- orthorhombic La4MgAg3 intermetallic (Pmmm, no. 47): r²SCAN (remark: metallic, and in good metals electrons carry most of the heat) bulk/shear modulus ratio 2.83, longitudinal acoustic velocity 3.29 km/s, shear wave velocity 1.61 km/s, average elastic wave velocity v_m 1.81 km/s, characteristic Debye temperature Θ 176 K, theoretical minimum κ_L 0.39 W/m·K
- AgGaGeS4 (P1): r2SCAN shifted to the HSE06 gap principal refractive index at 589 nm (40° from a) 2.44, n(589 nm) at 50° from the b axis 2.45, principal refractive index at 589 nm (axis inclined 41° to c) 2.48
- cubic scandium sesquioxide, missing O atom adjacent to N at the O position: HSE06 acceptor level (0/1-) above E_v 4.56 eV, acceptor level (0/1-) below E_c 1.14 eV
- Cu2NiSnS4 (C2): r²SCAN elastic constant C44 33.5 GPa, elastic constant C55 28.5 GPa, elastic constant C66 43.7 GPa, elastic constant C15 -12.9 GPa, elastic constant C25 -0.4 GPa, elastic constant C35 14.7 GPa
- Ti3Mn2Ga3 (P-62m): r²SCAN unscreened free-electron (Drude) plasma energy 3.27 eV, minimum unscreened ħω_p over polarizations 2.32 eV, lowest volume plasmon energy E_p 16.36 eV, plasmonic figure of merit −ε′/ε″ at 633 nm 0.12, fraction of incident sunlight absorbed by an opaque specimen 42 %, luminous transmittance of a 10 nm thick film 23 %
- tetragonal cesium rubidium cadmium hydride CsRb2CdH5 (I4/mcm, no. 140), missing Rb atom: r2SCAN with HSE06 band edges (remark: further charges may be stable) acceptor level (0/1-) above E_v 0.86 eV, acceptor level (0/1-) below E_c 2.93 eV
- tetragonal magnesium boronitride (Mg3BN3) (P4/mmm, no. 123), Sm at the Mg position, Wyck. 1a, frac. coords. 0 0 0, most defect-favoring growth limit: r2SCAN with HSE06 band edges (remark: further charges may be stable) defect formation energy ΔH_D,q (q = +1, E_F = E_V) 0.32 eV, defect formation energy ΔH_D,q (q = -1, E_F = E_V) 2.87 eV
- monoclinic hafnium zirconium carbide HfZrC (C2/m, no. 12): r²SCAN theoretical density 9.27 g cm⁻³, energy relative to competing phases 41 meV per atom, cohesive energy per atom 7.28 eV/atom, Fermi-level density of states 0.58 per eV per atom
- In2Sn2S5 (P21/m): r2SCAN+rVV10 cell volume per atom 23.5 Å³/atom
- tetragonal lutetium nickel phosphide LuNi4P2 (P42/mnm, no. 136): r²SCAN heat of formation -0.86 eV/atom
- Ruddlesden–Popper K2SrTa2O7: r²SCAN ⟨q_Bader⟩(K) 0.85 e, ⟨q_Bader⟩(Sr) 1.64 e, ⟨q_Bader⟩(Ta) 2.99 e, ⟨q_Bader⟩(O) -1.33 e
- Y6MgS8 (Fm-3m): r²SCAN reflectivity at 450 nm 4 %, reflectivity at 550 nm 17 %, reflectivity at 633 nm 46 %, reflectivity at 650 nm 49 %
- rhombohedral MgSbF6 (R-3, no. 148): r²SCAN basal-plane hole effective mass 7.1 mₑ, effective mass of holes in the c direction 4.8 mₑ
- Nb3Al5 (Fmm2): MACE-MPA-0 (machine-learned potential) bulk elastic modulus 145 GPa
- LiMgSc5V2N8 (P3m1): r2SCAN+DMFT at 600 K with a fixed double counting, paramagnetic PM-state E_gap (DMFT) 0.0 eV, largest single-axis instantaneous local moment from dynamical mean-field theory 2.06 μB, largest PM-state long-lived site magnetic moment along one axis calculated with DMFT 1.25 μB
- orthorhombic Sc6Co5Rh intermetallic (Cmmm, no. 65): r²SCAN bulk elastic modulus 107 GPa
- cubic barium bismuth iron oxide Ba4Bi3FeO12 (Im-3m, no. 229): r2SCAN+U σ_abs/V for a small spherical nanoparticle in water at λ = 400–700 nm 12 μm²/μm³, σ_abs/V for a small spherical nanoparticle in water at λ = 700–1350 nm 8.0 μm²/μm³
- Sc6GeP2S3 (C2/m): r²SCAN principal EFG component V_zz at the Ge site -0.92 ×10²¹ V/m², electric field gradient asymmetry η at the germanium nucleus 0.68, magnitude of the Ge quadrupole coupling constant 4.34 MHz, highest nuclear quadrupole resonance frequency of germanium 0.696 MHz, principal EFG component V_zz at the P site 0.24 ×10²¹ V/m², electric field gradient asymmetry η at the phosphorus nucleus 0.46
- triclinic lanthanum zirconium oxide La4Zr3O12 (P-1, no. 2): r²SCAN elastic shear modulus 66.3 GPa, elastic modulus 174 GPa, Poisson ratio 0.31, theoretical density 5.96 g cm⁻³, modulus of hydrostatic compression 153 GPa, A^U 0.23
- tetragonal TlGaSi2O6 (I41/a, no. 88): HSE06 theoretical E_g 5.81 eV
- Ca2VO4Cl (Pbcm), La on Ca's site, site 4d at 0.36 0.53 0.25: r2SCAN with HSE06 band edges (remark: further charges may be stable) donor level (1+/0) above E_v 3.91 eV
- monoclinic Ni2Ge3O8 (C2/m, no. 12): r2SCAN+U ⟨q_Bader⟩(Ni) 1.37 e, ⟨q_Bader⟩(Ge) 2.51 e, ⟨q_Bader⟩(O) -1.28 e
- monoclinic copper nickel oxide Cu2NiO4 (C2/c, no. 15): r2SCAN+U bulk elastic modulus 148 GPa
- triclinic Sr24Hf6O35Te (P1, no. 1), gap: HSE06, wavelength: 589, thickness: 500: r²SCAN theoretical Kane parameter E_p for the transition across the lowest direct bandgap 0.01 eV